Calculations on trigonal SrBi2O6 (No. 162) with MS2 yield a calculated Eg (direct) of 1.84 eV.
Calculations on monoclinic Zn3(AsO4)2 (trizinc diarsenate) (No. 14) with HSE yield a calculated Eg (direct) of 4.54 eV and a bandgap calculated with spin–orbit coupling (SOC) of 4.38 eV.
Calculations on pyrite-type manganese diselenide with PBE+U yield a calculated Eg (direct) of 1.27 eV.
Calculations on triclinic C10H13Cl3S2Se (No. 2) with HSE yield a calculated Eg (direct) of 3.52 eV and a bandgap calculated with spin–orbit coupling (SOC) of 3.45 eV.
Calculations on Mg2In3As3Te2 (Imm2) with r2SCAN+rVV10 yield a calculated Eg (direct) of 0.97 eV.
Calculations on monoclinic La2EuB10O19 (No. 5) with HSE yield a calculated Eg (direct) of 2.97 eV.
With HSE, we obtain for monoclinic Tl2SnGeCl6 (No. 8) a calculated Eg (direct) of 3.68 eV, a bandgap calculated with spin–orbit coupling (SOC) of 3.51 eV and a calculated minimum vertical band gap in the presence of SOC of 3.55 eV.
With HSE, we obtain for orthorhombic TlAc3O6 (No. 36) a calculated Eg (direct) of 3.21 eV, a D_calc of 8.94 g cm⁻³ and an energy relative to competing phases of -29 meV per atom.
With HSE, we obtain for hexagonal GdHTe (No. 187) a calculated Eg (direct) of 2.36 eV and a bandgap calculated with spin–orbit coupling (SOC) of 2.25 eV.
Calculations on monoclinic Ca3Dy2UN6 (No. 12) with r²SCAN (remark: 4f levels left out) yield a calculated Eg (direct) of 1.74 eV, a bandgap calculated with spin–orbit coupling (SOC) of 1.51 eV and a calculated minimum vertical band gap in the presence of SOC of 1.57 eV.
Calculations on triclinic CsHS2O7 (No. 2) with HSE yield a calculated Eg (direct) of 7.50 eV and a bandgap calculated with spin–orbit coupling (SOC) of 7.50 eV.
Calculations on orthorhombic Rb3ScSb2 (No. 72) with r2SCAN+rVV10 yield a calculated Eg (direct) of 1.13 eV and a bandgap calculated with spin–orbit coupling (SOC) of 1.11 eV.